First-principles data

compound, symmetry, case, experiment, method, result
VIr3, Pm-3m, -, -, DFT (PBEsol), ω_max(Γ) of the simulation cell 241.4 cm⁻¹; polycrystalline Poisson's ratio ν (Hill average) 0.227; polycrystalline P-wave velocity 5.950 km s⁻¹; shear sound speed (polycrystalline) 3.535 km s⁻¹; Debye temperature derived from elastic moduli 487.3 K
antifluorite Na2O, -, -, -, DFT (PBEsol), ω_max(Γ) of the simulation cell 350.9 cm⁻¹
BiLa2Sb, P4/mmm, -, -, PET-OMAD-S (machine-learned potential), ω_max(Γ) of the simulation cell 101.6 cm⁻¹; enthalpy of mixing ΔH_mix from the Fm-3m end members LaSb and LaBi -2.792 meV per atom
Ta, Im-3m, -, "Poisson's ratio 0.35 (bcc, soft annealed), longitudinal speed of sound 4100 m/s (bcc), transverse speed of sound 2 km/s (293 K), Debye temperature 231 K (calorimetric, low-temperature limit, normal state)", DFT (PBEsol), ω_max(Γ) of the simulation cell 168.6 cm⁻¹; polycrystalline Poisson's ratio ν (Hill average) 0.353; polycrystalline P-wave velocity 4.206 km s⁻¹; shear sound speed (polycrystalline) 2.006 km s⁻¹; Debye temperature derived from elastic moduli 257.9 K
ordered K0.75Li1.25S, P-43m, -, -, PET-OMAD-S (machine-learned potential), ω_max(Γ) of the simulation cell 331.7 cm⁻¹
zinc-blende SiGe, F-43m, -, -, CHGNet 0.3.0 (machine-learned potential), ω_max(Γ) of the simulation cell 238.6 cm⁻¹; ΔH_mix from the Fd-3m end members Ge and Si -28.43 meV per atom
SrClF, F-43m, -, -, DFT (PBEsol), ω_max(Γ) of the simulation cell 242.6 cm⁻¹
bcc Sr, -, -, "Sr (fcc, Fm-3m): Poisson's ratio 0.28 (polycrystal, derived from measured elastic moduli)", DFT (PBEsol), ω_max(Γ) of the simulation cell 107.9 cm⁻¹; polycrystalline Poisson's ratio ν (Hill average) 0.266
InAlSc2N4, I-4m2, "(1,1) superlattice", -, SevenNet-0+D3(BJ) (machine-learned potential), ω_max(Γ) of the simulation cell 598.5 cm⁻¹